Computed values

At the r²SCAN+U+rVV10 shifted to the HSE06 gap level, NaMn5Cl12 (sodium manganese chloride) (C2/m, monoclinic) shows a n(589 nm) at 26° from c of 1.56, a refractive index at 589 nm for light polarized at 41° to b of 1.84 and a real part of the refractive index at 589 nm with the electric field 30° off the a axis of 1.96.
According to r²SCAN shifted to the HSE06 gap, AgTiTeO6 (C2/c, monoclinic) has a real part of the refractive index for E ∥ b at 589 nm of 2.64, a real part of the refractive index at 589 nm with the electric field 44° off the a axis of 2.76 and a n(589 nm) at 46° from c of 4.00.
According to r²SCAN+rVV10 shifted to the HSE06 gap, CdC2H3PO3·H2O (Pmn2_1, orthorhombic) has a n (E ∥ a, λ = 589 nm) of 1.64, a real part of the refractive index for E ∥ b at 589 nm of 1.71 and a n (E ∥ c, λ = 589 nm) of 1.78.
According to r²SCAN shifted to the HSE06 gap, Cs3Nd2HoO6 (cesium neodymium holmium oxide) (C2/m, monoclinic) has a refractive index at 589 nm normal to the ab plane of 1.91, a n (E ∥ a, λ = 589 nm) of 1.98 and a real part of the refractive index for E ∥ b at 589 nm of 1.98.
At the r²SCAN+U shifted to the HSE06 gap level, Mn5Fe(PO4)6 (P1, triclinic) shows a refractive index at 589 nm for light polarized at 27° to b of 2.12, a n(589 nm) at 7° from c of 2.25 and a real part of the refractive index at 589 nm with the electric field 41° off the a axis of 2.32.
According to r²SCAN+rVV10 shifted to the HSE06 gap, Na2TlHoBr6 (sodium thallium holmium bromide) (R3, rhombohedral) has an ordinary refractive index at 589 nm of 1.91 and a n (E ∥ c, λ = 589 nm) of 1.89.
According to r²SCAN shifted to the HSE06 gap, SrPb2NpO8 (strontium lead neptunium oxide) (Cmmm, orthorhombic) has a n (E ∥ a, λ = 589 nm) of 2.20, a real part of the refractive index for E ∥ b at 589 nm of 2.30 and a n (E ∥ c, λ = 589 nm) of 2.40.
At the r²SCAN+U shifted to the HSE06 gap level, V2SiO4 (Pnma, orthorhombic) shows a n (E ∥ a, λ = 589 nm) of 1.89, a real part of the refractive index for E ∥ b at 589 nm of 1.93 and a n (E ∥ c, λ = 589 nm) of 1.92.